Calculated properties

ScTiMoN (space group No. 160) by r²SCAN → volumetric mass density 5.99 g/cm^3, decomposition energy ΔE_d (compound minus competing phases) 287 meV atom⁻¹, crystal binding energy relative to isolated atoms 5.65 eV/atom, density of states at the Fermi level 0.73 per eV per atom
RbKP3 (space group No. 69) by r²SCAN+rVV10 → volumetric mass density 2.43 g/cm^3, decomposition energy ΔE_d (compound minus competing phases) 0 meV atom⁻¹, crystal binding energy relative to isolated atoms 3.04 eV/atom
thallium antimonide (space group No. 225) by GGA-PBE → volumetric mass density 8.74 g/cm^3, decomposition energy ΔE_d (compound minus competing phases) 208 meV atom⁻¹, crystal binding energy relative to isolated atoms 2.15 eV/atom, density of states at the Fermi level 0.70 per eV per atom
Ba2BeIrO6 (space group No. 164) by r²SCAN → volumetric mass density 6.98 g/cm^3, crystal binding energy relative to isolated atoms 5.35 eV/atom
WPt2Zn (space group No. 123) by r²SCAN → volumetric mass density 17.96 g/cm^3, decomposition energy ΔE_d (compound minus competing phases) 37 meV atom⁻¹, crystal binding energy relative to isolated atoms 5.61 eV/atom, density of states at the Fermi level 0.48 per eV per atom
BaLa2ZrO6 (space group No. 148) by r²SCAN → volumetric mass density 5.80 g/cm^3, decomposition energy ΔE_d (compound minus competing phases) 158 meV atom⁻¹, crystal binding energy relative to isolated atoms 6.74 eV/atom
Li2CrMoS4 (space group P2/m) by r²SCAN → volumetric mass density 3.72 g/cm^3, decomposition energy ΔE_d (compound minus competing phases) 61 meV atom⁻¹, crystal binding energy relative to isolated atoms 4.17 eV/atom
ZrScN2 (space group No. 59), 2/2 superlattice by GGA-PBEsol → volumetric mass density 5.954 g/cm^3, mean nearest-neighbour (NN) spacing 2.244 Å, unit cell dimension a 3.187 Å, unit-cell parameter b 4.510 Å, c lattice constant 6.373 Å, average nearest-neighbor distance around Zr (CN = 6) 2.259 Å
SrLaBS4 (space group No. 11) by r²SCAN → volumetric mass density 3.92 g/cm^3, crystal binding energy relative to isolated atoms 5.19 eV/atom
metatelluric acid (space group No. 14) by r²SCAN+rVV10 → volumetric mass density 4.96 g/cm^3, decomposition energy ΔE_d (compound minus competing phases) -2 meV atom⁻¹, crystal binding energy relative to isolated atoms 3.70 eV/atom
anti-CdCl2-type cesium oxide by r²SCAN+rVV10 → volumetric mass density 4.89 g/cm^3, crystal binding energy relative to isolated atoms 2.66 eV/atom; vs measured: density = 4.65 g/cm³ (hexagonal, 298 K), cohesive energy = 2.5 eV per atom
BaAlSnH (space group No. 156) by r²SCAN+rVV10 → volumetric mass density 4.89 g/cm^3, decomposition energy ΔE_d (compound minus competing phases) -93 meV atom⁻¹, crystal binding energy relative to isolated atoms 3.58 eV/atom
Ru2SiP (space group No. 31) by r²SCAN → volumetric mass density 8.17 g/cm^3, decomposition energy ΔE_d (compound minus competing phases) -12 meV atom⁻¹, crystal binding energy relative to isolated atoms 5.82 eV/atom, density of states at the Fermi level 0.31 per eV per atom
EuV2Os4Si2 (space group I4/mmm) by r²SCAN → volumetric mass density 12.59 g/cm^3, decomposition energy ΔE_d (compound minus competing phases) -7 meV atom⁻¹, crystal binding energy relative to isolated atoms 6.43 eV/atom, density of states at the Fermi level 0.47 per eV per atom
BaMg3In2 (space group No. 191) by GGA-PBEsol → volumetric mass density 4.37 g/cm^3, density of states at the Fermi level 0.53 per eV per atom
TiMoSn (space group No. 194) by r²SCAN → volumetric mass density 8.36 g/cm^3, decomposition energy ΔE_d (compound minus competing phases) 164 meV atom⁻¹, crystal binding energy relative to isolated atoms 4.61 eV/atom, density of states at the Fermi level 0.72 per eV per atom